Calculated properties

Within HSE06, BaCuGaSi2 (I-4m2) is found to have a volume of 19.9 Å³ per atom.
Within r2SCAN+rVV10, a-Si66H34 (at.%, ρ = 2.067 g/cm³) (remark: a learned potential made the glass) is found to have a Cahill-Pohl minimum thermal conductivity at 300 K of 1.1 W/(m K), a Cahill-Pohl minimum thermal conductivity at high temperature of 1.3 W/(m K), a longitudinal speed of sound of 6.77 km/s and a transverse speed of sound of 3.86 km/s.
Within r2SCAN, AgNd3S7Si (P63, hexagonal) (600 K) is found to have a median free path (heat carriers) of 14 nm, a median speed (heat carriers) of 2.4 km/s and a median lifetime (heat carriers) of 6.7 ps.
Bi_{Te} (next to 2 Hf and 1 Pt) in a sheet of Hf2PtSe4Te2 (substitution level 1/10) was studied in r2SCAN+D3(BJ) (remark: doubtful), where its work function equals 4.75 eV.
Within r2SCAN, neutral Vac_{O} in B-niobium pentoxide (Wyckoff position 8f (0.11, 0.45, 0.97), in the O-rich limit) is found to have a unrelaxed formation energy of 6.09 eV.
Ba3MnS5 (I4/mcm, tetragonal) (300 K) was studied in r2SCAN+rVV10, where its frequency below which heat is carried (50%) equals 32 cm-1 and its frequency below which heat is carried (90%) equals 123 cm-1.
Within r2SCAN+U, ClH3Ni2O3 (R-3m, rhombohedral) is found to have a magnetisation of 0.49 T.
Within PBEsol, InAlB2Sb4 (Pmm2) is found to have a transverse speed of sound in a polycrystal of 2.509 km/s and an elastic Debye temperature of 287.5 K.
F_{i} in barium magnesium fluoride (BaMgF4) (Cmc21, orthorhombic) (under the most favorable growth conditions for the defect) was studied in r2SCAN with HSE06 band edges, where its formation energy with Fermi level at valence band top (charge +1) equals 0.57 eV, its formation energy with Fermi level at valence band top (charge 0) equals 1.80 eV and its formation energy with Fermi level at valence band top (charge -1) equals 4.31 eV.
Within r2SCAN, Pt2Sn2Sr (P21/m, monoclinic) is found to have a states at Fermi level with spin-orbit coupling of 0.40 per eV per atom.
A random alloy of Cu2Zn0.5Mn0.5SiSe4 (Pmn21) was studied in r2SCAN, where its energy of formation equals -0.50 eV per atom.
IrLiTe2 (P-3m1, trigonal) was studied in PBEsol, where its lowest optical phonon at the zone centre (negative if imaginary) equals 148.3 cm⁻¹.
a tetragonal Ti5Se4(110)/rhombohedral InSe(0001) stack was studied in r2SCAN+rVV10 (remark: this method failed a lab check: work of separation), where its work of separation equals 0.363 J/m².
Al2Ga2NP2Sb (Pmm2, orthorhombic) was studied in r2SCAN, where its density of states within about 0.2 eV of the Fermi level equals 0.073 states/eV per atom.
La3Ir2Si3 (Cmcm) was studied in r2SCAN, where its nearest neighbours (Ir–Si) equals 2.42 Å and its nearest neighbours (La–Si) equals 3.09 Å.
Within optPBE-vdW, neutral Co_{Zr} (13-fold site) in Co7Ge3Si3Zr4 (R3m, rhombohedral) (34-atom supercell, referenced to the pure elements) (remark: doubtful: it includes the strain energy of another functional's geometry) is found to have a defect formation energy of 2.36 eV.